Computed values

Calculations on C2N3Nb3V2 in No. 156 with r²SCAN yield a lattice constant a of 2.918 Å and a lattice constant c of 13.87 Å.
With r²SCAN, we obtain for BaIn2Ir in No. 63 an interband ε2 (3 eV) of 11 and an interband ε2 (5 eV) of 5.5.
Calculations on EuH2K3O10Si3 in No. 62 with r²SCAN yield an electrons per atom (filled shells, K 3p) of 6.0, a band centre from the valence band top (filled shells, K 3p) of -12.12 eV, an electrons per atom (filled shells, Eu 5d) of 1.2, a band centre from the valence band top (filled shells, Eu 5d) of -2.91 eV, an electrons per atom (filled shells, Eu 4f) of 6.2 and a band centre from the valence band top (filled shells, Eu 4f) of -0.72 eV.
Calculations on CaLaP2Pd2 in No. 164 with r²SCAN yield an interband ε2 (3 eV) of 8.5 and an interband ε2 (5 eV) of 7.2.
With RS-DDH+SOC, we obtain for Ag2MgS4Ti in No. 82 a calculated smallest direct gap of 2.836 eV.
With AMSET without the carriers' screening of phonons (r2SCAN's bands fitted to HSE06's, with spin-orbit coupling), we obtain for lanthanum monophosphide in No. 194 a mobility of electrons at 900 K by AMSET of 37 cm²/(V s), a peak power factor with electrons at 900 K by AMSET of 19.0 μW/(cm K²), a Seebeck coefficient with 10¹⁹ electrons per cm³ at 900 K by AMSET of -143 μV/K, a peak figure of merit with electrons at 900 K for an assumed lattice of 0.67, a mobility of electrons at 900 K by AMSET along the second-best axis of 49 cm²/(V s) and a rate at which polar phonons scatter electrons in the pure crystal at 900 K of 130.0 per ps.
Calculations on GeS4Sr2 in No. 40 with r2SCAN+rVV10 yield an electron density of states mass of 0.59 m_e, an effective density of conduction states at 300 K of 1.1e+19 per cm³, a distance to the next conduction band of 0.54 eV, a hole mass of 2.0 m_e, a hole density of states mass of 2.2 m_e and an effective density of valence states at 300 K of 8.2e+19 per cm³.
With HSE, we obtain for a fluorine dopant on an oxygen site (F_O) in grossular garnet Al2Ca3O12Si3 a transition level above valence band (+1/-1) of 5.57 eV and a transition level below conduction band (+1/-1) of 1.50 eV.
With TM, we obtain for Ir3RuSr8 in No. 221 (ε_[111] = -1%, uniaxial) a density of states within about 0.4 eV of the Fermi level of 0.759 states/eV per atom, an energy relative to the unstrained cell of 0.225 meV/atom and a uniaxial stress, positive in tension of -0.222 GPa.
With DD-RSH-CAM, we obtain for a silver monovacancy (V_Ag) in AgCuGaInTe4 in No. 82 a transition level above valence band (0/-1) of 0.03 eV and a transition level below conduction band (0/-1) of 1.37 eV.
With r²SCAN, we obtain for Ca2PdSi in Amm2 a mean Bader charge (Ca) of 1.36 e, a mean Bader charge (Pd) of -1.68 e and a mean Bader charge (Si) of -1.04 e.
Calculations on Bi2Ca2Se5 in No. 164 (absolute temperature 300 K) with r2SCAN+rVV10 yield a median speed (heat carriers along the best direction) of 1.3 km/s and a median lifetime (heat carriers along the best direction) of 12 ps.
Calculations on AuCsTe3Y in No. 63 with r2SCAN+rVV10 yield a states at the Fermi level of 0.43 per eV per atom.
Calculations on holes in Hg2P3Cl in C2/c with HSE06 + spin-orbit coupling yield a Seebeck coefficient at 300 K (doping 1e+18 per cm³) of 487 μV/K, a Seebeck coefficient at 300 K (doping 1e+19 per cm³) of 292 μV/K, a Seebeck coefficient at 300 K (doping 1e+20 per cm³) of 124 μV/K and a Seebeck coefficient at 300 K (doping 1e+21 per cm³) of 41 μV/K.
Calculations on Mg3O4Zn in No. 166 (absolute temperature 600 K) with r²SCAN yield a lattice thermal conductivity within one 100 nm grain (a) of 6.7 W/(m K), a lattice thermal conductivity within one 100 nm grain (b) of 6.7 W/(m K) and a lattice thermal conductivity within one 100 nm grain (c) of 3.1 W/(m K).
Calculations on Al4O12Sb2Sr in No. 87 (absolute temperature 300 K) with r²SCAN yield a cubic forces at classical thermal displacements percent of harmonic of 11, a four phonon percent of heat carrying phonons scattering of 9 and a tunnelling percent of conductivity of 10.